{"compound": "MgAl2Te4", "space_group": "R-3m", "method": "r²SCAN+rVV10", "total magnetic moment [μB/formula unit]": 0.00}
{"compound": "rhombohedral Na4BaO3", "space_group": "#166", "method": "r²SCAN+rVV10", "total spin moment [μB/formula unit]": 0.00}